Calculated properties

When RbBiO3 (Fd-3m, #227) is calculated with r²SCAN, the total magnetic moment is 0.00 μB per formula unit.